First-principles data

MgZr2N3 [Pnma], partner: Au(111), face: (0 1 0)
functional: a learned potential, on a structure that it relaxed and DFT didn't
work of adhesion to Au(111) by a learned potential, on a structure that it relaxed and DFT didn't: 1.61 J/m²
wetting ratio with Au(111) by a learned potential, on a structure that it relaxed and DFT didn't: 0.58
energy of the interface with Au(111) by a learned potential, on a structure that it relaxed and DFT didn't: 1.47 J/m²